crystal & symmetry & case & theory & remark & result \\
\hline
rhombohedral CdGaAsS & #160 & - & r2SCAN & - & 298 K rms displacement ⟨u_c²⟩^(1/2) of sulfur atoms 0.093 Å; S RMS displacement ⊥ c at 298 K 0.110 Å \\
trigonal TiPt$_{4}$Se$_{10}$ & #164 & V$_{\mathrm{Pt}}^{0}$ defect (site 1 of 2), 45-atom supercell, referenced to the pure elements & rVV10 & - & formation enthalpy 2.69 eV \\
tetragonal AlGaAs$_{2}$(100) [zincblende (110)]/tetragonal copper gallium diselenide (110) heterojunction & - & - & HSE06 & not checked against measurements & valence band offset E$_{v}$(film) − E$_{v}$(substrate) 0.20 eV; conduction band offset E$_{c}$(film) − E$_{c}$(substrate) 0.59 eV \\
tetragonal Sc$_{2}$TiMnSi$_{2}$ & #115 & - & r2SCAN & - & n(Si 3p) per atom summed over filled states 3.4; occupied Si 3p band center relative to the Fermi level -2.70 eV \\
NiPdZnAl & P4mm & - & r2SCAN & - & EFG asymmetry parameter η at the Zn site 0.00; unsigned quadrupole coupling constant (QCC) of Zn 1.82 MHz; Zn NQR frequency ν$_{NQR}$ (highest line) 0.546 MHz; V$_{zz}$(Al) -0.02 ×10²¹ V/m² \\
monoclinic PdCrSe$_{4}$ & #10 & - & r2SCAN & doubtful: it includes the strain energy of another functional's geometry & E$_{form}$ -0.47 eV per atom \\
monoclinic CsPdP$_{4}$O$_{12}$ & #4 & - & r2SCAN & - & n(O 2p) per atom summed over filled states 4.9; centre of gravity of the occupied O 2p states with respect to the top of the valence band -3.88 eV \\
tetragonal SrPtIn$_{5}$ & #123 & - & r2SCAN & - & modulus of elasticity in shear 29.8 GPa; E 76.3 GPa; Poisson ratio 0.28; crystallographic density D$_{x}$ 8.18 g/cc; bulk modulus (K) 57.6 GPa; universal elastic anisotropy (A$_{U}$) 0.16 \\